DFT results

formula, space group, functional, remark, result
BaPb2MgO, "P4/mmm, No. 123", LDA, without LO-TO splitting, highest optical phonon frequency at Γ 340 cm^-1
Mn4GeSe8, "R-3m, No. 166", r2SCAN, -, site-resolved magnetic moment (Ge) 0.04 μ_B
MgZrCu, "P4/nmm, No. 129", PBEsol+SOC, -, N(E) within ~0.2 eV of E_F 0.462 states/eV per atom
Sr3Al2Ge2, "Immm, No. 71", r2SCAN, -, "(1/ρ)(dρ/dT) at 300 K 0.36 % per K; resistivity ρ at T = 77 K 10 micro-ohm cm; 8 nm wire resistivity at 300 K along the best of three axes 57 micro-ohm cm; current-weighted average electron MFP ⟨ℓ⟩ at 300 K 7.7 nm; transport relaxation time τ_tr (Drude model, 300 K) 14 fs; Wiedemann–Franz electronic thermal conductivity at 300 K 11 W m⁻¹ K⁻¹"